{"formula": "3C-SiC", "case": "phosphorus replacing silicon next to boron replacing carbon", "xc": "DFT-r2SCAN", "pair binding energy (B_C^0 + P_Si^1+ → (B_C–P_Si)^1+, positive = bound) [eV]": 0.77, "pair binding energy (B_C^1- + P_Si^1+ → (B_C–P_Si)^0, positive = bound) [eV]": 1.21}